* Nb2CoIr9 (space group P4/mmm): r²SCAN + SOC orbital moments (spins along c, Nb) -0.004 μB, orbital moments (spins along c, Co) 0.090 μB, orbital moments (spins along a, Co) 0.083 μB
* Pd2InSi (space group P21/c): r²SCAN nearest neighbours (Pd–Si) 2.43 Å, nearest neighbours (Pd–In) 2.73 Å
* MgO(100) [Fm-3m]/CdTe(100) [F-43m] junction: r²SCAN+rVV10 work of separation 0.42 J/m², shortest distance across 2.40 Å, interface dipole -1.16 eV
* Pt4AlSi (space group P4/mmm): r²SCAN bulk modulus 212 GPa
* Sr2AuAl3 (space group Fmmm): r²SCAN states at the Fermi level per eV per atom of its element (Sr 4d) 0.46, states at the Fermi level per eV per atom of its element (Au 5d) 0.089, states at the Fermi level per eV per atom of its element (Al 3p) 0.65
* zinc-blende BeSe (space group F-43m), temperature: 300: Boltzmann equation in PET-MAD, on a structure that the potential relaxed and DFT didn't mean lattice thermal conductivity at 300 K by the Boltzmann equation in a learned potential 103.43 W/(m K), lattice thermal conductivity in its best direction at 300 K by the Boltzmann equation in a learned potential 103.43 W/(m K), lattice thermal conductivity in its worst direction at 300 K by the Boltzmann equation in a learned potential 103.43 W/(m K), ratio of the best direction's lattice thermal conductivity to the worst's at 300 K by the Boltzmann equation in a learned potential 1.00, mean lattice thermal conductivity with one isotope of each element at 300 K by the Boltzmann equation in a learned potential 243.55 W/(m K), mean width of the phonons, as a share of their frequency, at 300 K by the Boltzmann equation in a learned potential 0.18 %
* Pa3PuN7 (space group Cmcm): r²SCAN volume 14.1 Å³/atom
* Ba5Pa3Te12 (space group P-62m): r²SCAN theoretical band gap 0.00 eV
* antiperovskite K3AuO, (210) face, terminated by a half-occupied layer of KAu, with K2O beneath, from the bulk band edges: HSE06 surface ionization energy 3.14 eV
* Mn2WGe (space group I4/mmm): r²SCAN energy of formation 0.10 eV/atom
* 3R-InSe, freestanding sheet, 2 layers: r²SCAN+D3(BJ) cleavage energy 0.25 J/m2
* PdRh2 (space group Immm): HSE06 (remark: doubtful: it includes the strain energy of another functional's geometry) energy of formation 0.10 eV/atom
* KTl4I5 (space group Immm): r²SCAN+rVV10 distance to the next valence band 0.16 eV
* Y6RhIn2 (space group P-62m): r²SCAN bulk modulus 58 GPa
* Hf3Sn (space group I4/mmm): r²SCAN mean interband ε2 from 800 to 2500 nm 40
* LaMoN3 (space group Pm): r²SCAN distance to the next valence band 0.27 eV